GGA-PBE gives rhombohedral O₁₄SnTi₃Y₄ (R3̄m, rhombohedral) a unit-cell volume (hexagonal axes, Z = 3) of 813.1 Å³ and a volume per atom of 12.32 Å³.
LDA predicts that ZnTa2O6 (Imm2) has a cell volume V of 211.4 Å³, a number of atoms in the cell of 18 and a volume per atom of 11.74 Å³.
r²SCAN predicts that orthorhombic C₂N₂TiZr₇ (Imm2, orthorhombic) has a unit cell volume of 387.8 Å³ and a number of formula units Z of 2.
PET-OMAD-S (machine-learned potential) gives tetragonal Ba₂Zn (I4/mmm, tetragonal) a cell volume V of 241.5 Å³ and a number of atoms in the cell of 6.
LDA gives LaPd2Ge2 (I4/mmm) a cell volume (10 atoms) of 184.9 Å³.
r²SCAN gives inverse spinel Cd₂O₄Sn (Imma, orthorhombic) a conventional cell volume of 392.0 Å³, a number of formula units Z of 4 and a volume per atom of 14.00 Å³.
r²SCAN predicts that alpha-Al2S3 (P61) has a conventional cell volume (Z = 6) of 640.8 Å³.
r2SCAN+rVV10 predicts that Rb3PaSe4 (Cmmm) has a unit cell volume of 555.4 Å³ and a number of atoms in the cell of 16.